First-principles data

We ran DFT-LDA on TiZrSr2O6 (Fm-3m, No. 225) and found that its unit cell volume (40 atoms) is 504.2 Å³.
When BSb (F-43m) is calculated with B3LYP, the cell volume (Z = 4) is 148.1 Å³ and the volume per atom is 18.51 Å³.
We ran r2SCAN+rVV10 on Cs6AtBr5 (C2/m, No. 12) and found that its volume of the conventional unit cell (24 atoms) is 1179 Å³.
We ran r2SCAN meta-GGA on Al2Ga3Fe6Nb (P2/m, No. 10) and found that its unit cell volume is 157.9 Å³, its number of formula units Z is 1 and its volume per atom is 13.16 Å³.
When Ag2SrS2 (P-3m1, No. 164) is calculated with HSE06 hybrid DFT, the cell volume V is 112.2 Å³ and the number of atoms in the cell is 5.
We ran PET-OMat-S (machine-learned potential) on lithium iron dioxide (LiFeO2) (P2/c, No. 13) and found that its conventional cell volume is 75.06 Å³, its number of atoms in the cell is 8 and its volume per atom is 9.383 Å³.
We ran r2SCAN meta-GGA on Ba2GaO3 (P-1) and found that its unit cell volume is 969.6 Å³ and its number of formula units Z is 8.
We ran r2SCANh on Bi12GeO20 (I23) and found that its volume of the unit cell (Z = 2) is 1051 Å³.
We ran r2SCAN meta-GGA on Ga2Co3Mn3 (Pmmm, No. 47) and found that its unit cell volume is 102.1 Å³, its number of atoms in the cell is 8 and its volume per atom is 12.76 Å³.
We ran PET-OMAD-S+D3(BJ) (machine-learned potential) on krypton (Kr) (Fm-3m, No. 225) and found that its unit cell volume is 550.7 Å³ and its number of atoms in the cell is 4.
We ran GGA-PBEsol on NiPdSi2 (Pmn2_1, No. 31) and found that its volume of the unit cell (8 atoms) is 105.9 Å³.
When IrRhB (Fdd2, No. 43) is calculated with r2SCAN meta-GGA, the volume of the conventional unit cell is 577.4 Å³, the number of formula units Z is 16 and the volume per atom is 12.03 Å³.
We ran PET-OMAD-S (machine-learned potential) on AlScCs2Te4 (C2, No. 5) and found that its unit cell volume (16 atoms) is 656.9 Å³ and its volume per atom is 41.05 Å³.
When Zr4C3O (Cmmm, No. 65) is calculated with r2SCAN meta-GGA, the conventional cell volume (16 atoms) is 205.3 Å³ and the volume per atom is 12.83 Å³.
We ran PET-OMat-S (machine-learned potential) on V2TiHfO8 (Pm, No. 6) and found that its unit cell volume is 212.5 Å³ and its number of atoms in the cell is 12.
When cesium orthophosphate (Cs3PO4) (R3, No. 146) is calculated with r2SCAN meta-GGA, the cell volume (hexagonal axes) is 540.7 Å³ and the number of atoms in the cell is 24.